Calculated properties

Within r2SCAN+rVV10, C8H7ClO in P212121 is found to have a unit-cell volume of 689.5 Å³ and a number of atoms in the cell of 68.
TaZrC2 in R-3m was studied in LDA, where its cell volume (hexagonal axes) equals 138.5 Å³, its number of formula units Z equals 3 and its volume per atom equals 11.54 Å³.
GaIn2BiTe6 in Cm was studied in rev-vdW-DF2, where its conventional cell volume (20 atoms) equals 653.6 Å³.
Within r2SCAN+D3(BJ)-ATM+SOC, GaSrBS4 in P4/nbm is found to have a volume of the unit cell (14 atoms) of 312.5 Å³ and a volume per atom of 22.32 Å³.
hexagonal Y2O3 in P-3m1 was studied in PBE, where its cell volume (Z = 1) equals 68.79 Å³.
Within r2SCAN+rVV10, TaCsS3 in Cmc21 is found to have a unit-cell volume of 551.6 Å³, a number of atoms in the cell of 20 and a volume per atom of 27.58 Å³.
Within PET-OMAD-S (machine-learned potential), Cu3PSe4 in I-42m is found to have a cell volume of 319.6 Å³ and a number of formula units Z of 2.
Al2Ag2TaGe in I4/mmm was studied in HSE06, where its unit cell volume equals 409.9 Å³ and its number of atoms in the cell equals 24.
Within r2SCAN, BiWN3 in R3c is found to have a cell volume (hexagonal axes, Z = 6) of 396.4 Å³.
Within PBEsol, vacancy-ordered double perovskite SnCs2Br6 is found to have a unit cell volume (Z = 4) of 1262 Å³.
ordered Ge0.5Si0.5O2 in Cmmm was studied in PET-OMat-S (machine-learned potential), where its volume of the unit cell (12 atoms) equals 106.4 Å³ and its volume per atom equals 8.869 Å³.
Within r2SCANh, CdGeP2 chalcopyrite is found to have a unit-cell volume (Z = 4) of 357.1 Å³.
Within r2SCAN, Ni2Au3CuSn6 in P-31c is found to have a volume of the conventional unit cell of 476.8 Å³, a number of formula units Z of 2 and a volume per atom of 19.87 Å³.
Within PBE, Cr21Pr2C6 in Fm-3m is found to have a unit cell volume (Z = 4) of 1285 Å³.
Within MACE-MPA-0 (machine-learned potential), Ag5Au3O8 in P-1 is found to have a unit-cell volume (Z = 1) of 252.9 Å³.
OsIr4Ga6Ge2 in I4122 was studied in r2SCAN, where its unit cell volume equals 794.6 Å³ and its number of formula units Z equals 4.
SrRbSbCl6 in P312 was studied in r2SCAN, where its unit-cell volume (Z = 1) equals 321.2 Å³.
Within r2SCAN+rVV10, antifluorite Rb2O is found to have a volume of the unit cell of 299.6 Å³, a number of formula units Z of 4 and a volume per atom of 24.97 Å³.
Within PBEsol, SnCuY in P63mc is found to have a unit cell volume of 124.8 Å³ and a number of atoms in the cell of 6.
Within r2SCAN, FeGeO3 clinopyroxene in C2/c is found to have a cell volume (40 atoms) of 452.6 Å³ and a volume per atom of 11.32 Å³.
Within r2SCAN0, rock-salt LaTe in Fm-3m is found to have a conventional cell volume of 270.8 Å³ and a number of formula units Z of 4.
CuHg2AlTe4 in Pmn21 was studied in r2SCAN+rVV10, where its unit cell volume equals 490.2 Å³ and its number of formula units Z equals 2.
ordered CdGa1.5Al1.5 in P-4m2 was studied in PBEsol, where its unit cell volume equals 146.8 Å³, its number of atoms in the cell equals 8 and its volume per atom equals 18.35 Å³.
GaRh6Mo in P4/mmm was studied in r2SCAN, where its cell volume (8 atoms) equals 111.1 Å³ and its volume per atom equals 13.89 Å³.
Within PBEsol, Ti2NbNi3 in Amm2 is found to have a unit cell volume of 160.2 Å³, a number of atoms in the cell of 12 and a volume per atom of 13.35 Å³.
CuAu-ordered InGaP2 in P-4m2 was studied in PBE, where its unit cell volume equals 94.21 Å³ and its number of atoms in the cell equals 4.
TaTiF in Cm was studied in r2SCAN+rVV10, where its volume of the conventional unit cell (12 atoms) equals 175.8 Å³.
BaBiO3 in Pm-3m was studied in PBEsol, where its unit cell volume (Z = 1) equals 82.70 Å³.
Within LDA, Mo2Si in I4/mmm is found to have a unit-cell volume (6 atoms) of 84.07 Å³.
Within optB88-vdW, WHfSe4 in P-3m1 is found to have a unit cell volume of 284.4 Å³ and a number of formula units Z of 2.
Within PBE, NbV in Pm-3m is found to have a volume of the unit cell (2 atoms) of 31.76 Å³ and a volume per atom of 15.88 Å³.
Hf3ZrO8 in P-42m was studied in PET-MAD-S 1.6 (machine-learned potential), where its volume of the unit cell equals 133.9 Å³, its number of formula units Z equals 1 and its volume per atom equals 11.16 Å³.